Computed values

formula & symmetry & functional & remark & top optical phonon [cm⁻¹] \\
\hline
hexagonal ZrBeSi & P6$_{3}$/mmc & PBEsol & without LO-TO splitting & 674 \\
trigonal Pa$_{3}$LaO$_{9}$ & P3m1 & r2SCAN & without LO-TO splitting & 797 \\
orthorhombic WVN$_{2}$ & Imm2 & PBEsol & without LO-TO splitting & 653 \\
hexagonal SnCsAs & P6$_{3}$mc & PET-MAD-S 1.6 (machine-learned potential) & without LO-TO splitting & 188 \\